Crystal; Symmetry; Functional; Remark; Result
Sc2(HPO3)3; P63/m; r2SCAN; -; "unit cell volume 468.2 Å³; number of formula units Z 2"
orthorhombic Pt₄Ni₂Ge₂Si; Amm2; PBEsol; -; "unit cell volume (Z = 2) 251.0 Å³; volume per atom 13.95 Å³"
monoclinic LiCaMgSiN₃; C2/m; r2SCAN; -; "unit cell volume 323.7 Å³; number of atoms in the cell 28"
cubic PaRu₂In; Fm3̄m; r2SCAN; -; "unit cell volume 294.2 Å³; number of atoms in the cell 16; volume per atom 18.39 Å³"
Fe2Ni2Ir5; C2/m; r2SCAN; -; "unit cell volume 236.7 Å³; number of formula units Z 2"
Eu3Sb4S9; Pnma; r2SCAN+rVV10; -; "unit cell volume 1534 Å³; number of formula units Z 4; volume per atom 23.97 Å³"
monoclinic MgCd₂ZnTe₄; Cm; PBEsol; -; unit cell volume (16 atoms) 514.3 Å³
Ca6As3BrCl2; P31m; PBEsol; -; "unit cell volume 356.2 Å³; number of atoms in the cell 12"
triclinic ZnAuF₃; P1̄; r2SCAN; -; "unit cell volume 1053 Å³; number of formula units Z 16"
L21 Fe₂CrGa; -; PBEsol; -; "unit cell volume (Z = 4) 176.6 Å³; volume per atom 11.04 Å³"
Sr2HgPAs; Cmc21; mBEEF; -; "unit cell volume 563.7 Å³; number of formula units Z 4"
orthorhombic Lu₃Pt₂Ga₉; Imm2; r2SCAN; -; "unit cell volume (28 atoms) 506.0 Å³; volume per atom 18.07 Å³"
tetragonal Ti₂TaMo₂; I4/mmm; r2SCAN; -; unit cell volume (Z = 2) 165.6 Å³
trigonal V₃Si₅C₈; P3m1; PET-OMat-S (machine-learned potential); -; unit cell volume (16 atoms) 175.4 Å³
rhombohedral PtCu; R3̄m; EAM (force field); -; unit cell volume (hexagonal axes, Z = 6) 159.8 Å³
VO2·H2O; C2/c; r2SCAN+U; -; "unit cell volume 532.8 Å³; number of atoms in the cell 48"
ScFe6Sn6; P6/mmm; r2SCAN; -; "unit cell volume (Z = 1) 222.3 Å³; volume per atom 17.10 Å³"
rhombohedral CdZn₄SSe₄; R3m; Stillinger-Weber (force field); -; "unit cell volume (hexagonal axes) 693.6 Å³; number of formula units Z 3; volume per atom 23.12 Å³"
tetragonal ZrTa₂Mo; P4/mmm; LDA; -; unit cell volume (4 atoms) 70.07 Å³
C20H14S2; P21/c; PET-OMat-S+D3(BJ) (machine-learned potential); doubtful: it relaxed to a cell whose proportions differ from the given one's by over 8%; "unit cell volume 713.3 Å³; number of formula units Z 2"
CsMn2P2; I4/mmm; PET-OMat-S (machine-learned potential); -; "unit cell volume 216.8 Å³; number of atoms in the cell 10"
CdCl2-type NiCl₂; -; vdW-DF2; -; unit cell volume (hexagonal axes, Z = 3) 195.8 Å³
zinc-blende ZnSe; F-43m; LDA; -; "unit cell volume 171.5 Å³; number of atoms in the cell 8"
zinc blende InAs; -; PBEsol, at 300 K with vibrations, on the crystal relaxed again in that; -; "unit cell volume (Z = 4) 226.8 Å³; volume per atom 28.35 Å³"